{"formula": "Cs₂Ag₂PbF₆", "sg": "C2/m", "xc": "r2SCAN", "ΔE(VB1–VB2) [eV]": 0.26}
{"formula": "Cd₄Te₃S", "sg": "Pmn2₁", "case": "point defect V_Cd, site 4b at 0.23 0.68 0.0", "xc": "r²SCAN+rVV10 with HSE06 band edges", "remark": "further charges may be stable", "(1-/2-) defect level above the top of the valence band [eV]": 0.81, "(1-/2-) defect level below the bottom of the conduction band [eV]": 0.83}
{"formula": "YHf₂In₄", "sg": "I4/mmm", "xc": "r2SCAN", "N_4d(EF) of Y in states/(eV·Y atom)": 0.52, "N_5d(EF) of Hf in states/(eV·Hf atom)": 0.83, "N_5s(EF) of In in states/(eV·In atom)": 0.015, "N_5p(EF) of In in states/(eV·In atom)": 0.16}
{"formula": "SrScSi₄N₇", "sg": "P6₃mc", "xc": "r2SCAN", "bulk modulus K [GPa]": 197}